DFT results

| crystal | symmetry | functional | result |
|---|---|---|---|
| KAlF4 | P21/m, No. 11 | DFT (r2SCAN) | phonon cutoff frequency 787 cm^-1; highest LO phonon frequency at Γ 786 cm^-1; phonon band center 315 cm^-1; first-moment Debye temperature 603 K; widest phononic band gap 8 cm^-1; vibrational energy at 0 K 58.5 meV atom⁻¹ |
| Ac2NHTe | I-4m2 | DFT (r2SCAN) | conduction-band density-of-states effective mass 0.60 m_e; effective density of states at the conduction band edge at room temperature 1.2e+19 per cm³; energy separation between the two lowest conduction bands 1.66 eV; m_h 1.1 m_e; density-of-states mass m_d* for holes 2.5 m_e; N_v at room temperature 1e+20 per cm³ |
| Y5Ir2Bi | I4/mcm, No. 140 | DFT (r2SCAN) | bulk modulus 56.1 GPa |
| K3PbMn2F9 | P-3m1, No. 164 | r²SCAN+U | magnetic moment 0.00 Bohr magnetons per atom |
| K2Mn3Cl8 | R-3m, No. 166 | r²SCAN+U+rVV10 | saturation magnetic polarisation J_s 0.50 T |
| SrFe(CO3)2 | P-1, No. 2 | r²SCAN+U | mean atomic volume 11.8 Å^3/atom |
| SrPtAl2 | Cmcm | DFT (r2SCAN) | average Bader volume of Sr 20.3 Å³; average Bader volume of Pt 39.5 Å³; average Bader volume of Al 14.8 Å³ |
| ZrMoGaC | P3m1, No. 156 | DFT (r2SCAN) | ρ 7.506 g/cm3; mean distance to the closest neighbouring atom 2.339 Å; lattice constant a 3.189 Å; cell length c 27.02 Å; average distance from the Mo site to its 3 nearest neighbors 2.142 Å |
| ordered La2Se2.5S0.5 | Immm, No. 71 | r²SCAN+rVV10 | S-site V_zz -1.58 ×10²¹ V/m²; η_Q(S) 0.42; unsigned quadrupole coupling constant (QCC) of S 2.66 MHz; frequency of the uppermost S NQR line 1.37 MHz |
| Pd(IO3)2 | Pbca, No. 61 | B3LYP | calculated E_g (direct) 3.48 eV |
| Ag2ZnSe4 | I41/a, No. 88 | hybrid DFT (HSE06) | lowest optical phonon frequency at Γ (imaginary shown as negative) -36.26 cm^-1 |
| W2S7 | P3m1, No. 156 | HSE06+D3 | formation enthalpy -0.55 eV per atom |